PET-OMat-S (machine-learned potential) predicts that CrIrNi in P21/m, no. 11 has a unit cell volume of 73.86 Å³, a number of formula units Z of 2 and a volume per atom of 12.31 Å³.

DFT (PBEsol) gives B20 AlPt in P213, no. 198 a unit-cell volume (8 atoms) of 115.4 Å³.

DFT (PBEsol) gives CsK3Au2Sb2 in Pm a cell volume V (8 atoms) of 278.5 Å³.

DFT-LDA gives Mg2SnGeO6 in R3 a conventional cell volume (hexagonal axes, 30 atoms) of 306.8 Å³.

r2SCAN meta-GGA gives LuPdZn in P-62m, no. 189 a volume of the conventional unit cell (9 atoms) of 167.0 Å³.

r2SCAN+rVV10 gives Na3Sm2DySe6 in C2/m, no. 12 a conventional cell volume (24 atoms) of 618.0 Å³.

DFT (PBE) gives SbAl2PAs2 in Cm a volume of the unit cell of 301.2 Å³ and a number of formula units Z of 2.

r2SCAN+rVV10 predicts that Cs2TeSe4 in Cmcm, no. 63 has a unit cell volume of 977.8 Å³ and a number of formula units Z of 4.

SevenNet-0 (machine-learned potential) gives Ti5NbN6 in P-3m1, no. 164 a unit cell volume (Z = 1) of 118.3 Å³.

r2SCAN meta-GGA predicts that Sr7Pd17 in P-43m, no. 215 has a unit cell volume (24 atoms) of 472.6 Å³.

AM05 predicts that Pb4SSe2Te in P4/mmm, no. 123 has a unit-cell volume of 235.2 Å³ and a number of formula units Z of 1.

DFT (PBEsol) predicts that Sr2Ir2GaSi in P4mm has a cell volume of 135.1 Å³ and a number of formula units Z of 1.